Calculated properties

With r2SCAN+U, we obtain for LiFeCr2O6 (R3) a formation energy from the elements of -1.9 eV/atom.
With HSE06@PBE, we obtain for the orthorhombic ordered Mg0.2Zn0.8S (100) surface (Imm2) (t_film = 7.6 Å) a calculated bandgap energy of 3.8 eV.
Calculations on trigonal aluminum tungsten oxide (Al2WO6) (P-31m) with DD-r2SCANH with spin-orbit coupling yield a bandgap difference (lowest direct − fundamental, DD-r2SCANH) of 0.51 eV.
Calculations on rhombohedral SnSb2Te4 (R-3m) with LAK yield a calculated bandgap energy of 0.3 eV.
Calculations on tetragonal copper bromide (CuBr) (P4/nmm) with r2SCAN, with polar phonons by Feynman's polaron yield an electron large-polaron effective mass of 0.426 m_e.
Calculations on KMnO2 (Pmmn) with r2SCANh yield a max. atomic moment of 3.27 μ_B, a magnetization of 0.00 T and an energy gain of the FM state over the most stable alternative spin configuration of -62 meV per magnetic atom.
Calculations on ScInN2 (R-3m) with GW (G0W0@PBE) yield a calculated E_g (direct) of 3.391 eV.
Calculations on a nanosheet of tetragonal lead tin oxide (PbSnO2) (P4/nmm) (2L) with PBE+D3(BJ) yield a cleaving energy of 0.6 J/m2.
With rev-vdW-DF2, we obtain for orthorhombic ordered Nb0.5Ta0.5W (Cmm2) a density of states within about 0.2 eV of the Fermi energy of 0.671 states/eV per atom and an average Fermi velocity of 5.804 10⁵ m/s.
With r²SCAN, we obtain for HfAl6 (Cmmm) a formation energy from the elements of -0.2 eV/atom.
With MACE-MPA-0 (machine-learned potential), we obtain for tetragonal ordered Al0.25Sc0.25In0.5N (I-4m2) a lowest optical-branch frequency at the BZ center (negative for an imaginary mode) of -214.0 1/cm.
With r2SCAN+U, we obtain for triclinic sodium iron oxide (NaFe2O4) (P-1) a max. atomic moment of 3.99 μ_B, a magnetization of 0.00 T and an energy gain of the FM state over the most stable alternative spin configuration of -65.4 meV per magnetic atom.
Calculations on fluorite-type PtAl2 (Fm-3m) (+2.4% biaxial strain in the (110) plane, other dimensions held) with GGA-PBEsol yield a bulk resistivity at room temperature of 7 μΩ-cm.
With r2SCAN+rVV10, we obtain for trigonal rubidium nickel chloride (Rb2NiCl6) (P-3m1) a volume of 25 Å3/atom.
With rev-vdW-DF2, we obtain for rhombohedral InSiTe3 (R-3) a crystal density of 5.59 g/cm3 and a ΔE vs. competing phases of -49 meV/atom.
Calculations on monoclinic potassium molybdenum fluoride (KMoF4) (P21) with HSE yield a calculated minimum direct band gap of 4.38 eV.